Computed values

Q: What does HSE give for Cu6BiSn in P-6m2?
A: The formation energy is 0.02 eV/atom.

Task: estimate the MS-PBEl result for stannite-type Ag2ZnSnS4 (remark: doubtful: it includes the strain energy of another functional's geometry).
Answer: formation energy -0.30 eV/atom

Task: estimate the r²SCAN result for Zr3C2Bi in P6_3/mmc, no. 194.
Answer: formation energy -0.86 eV/atom

Task: estimate the r²SCAN result for Ba3Ni3Zn in Cmcm.
Answer: formation energy 0.03 eV/atom

Q: What does HSE give for MgZn2Se3 in Imm2?
A: The formation energy is -1.04 eV/atom.

Q: What does r2SCAN+U give for FeCr(PO4)2 in P21/m?
A: The formation energy is -2.32 eV/atom.

Q: What does r²SCAN give for Sc4GaSiO in Cmcm, no. 63?
A: The formation energy is -1.38 eV/atom.

Task: estimate the vdW-DF2 result for NbAg4 in I4/m, no. 87.
Answer: formation energy 0.33 eV/atom

Task: estimate the r²SCAN result for CaAu4Cd2 in I4/mmm, no. 139.
Answer: formation energy -0.49 eV/atom

Task: estimate the r2SCAN+SOC result for Hg4ZnSe2Te3 in Imm2, no. 44 (remark: doubtful: it includes the strain energy of another functional's geometry).
Answer: formation energy -0.32 eV/atom

Task: estimate the r2SCAN+D3 result for Eu2W3O12 in C2/c, no. 15.
Answer: formation energy -2.66 eV/atom

Q: What does r²SCAN give for Mg2Ag5In3 in C2/m, no. 12?
A: The formation energy is -0.07 eV/atom.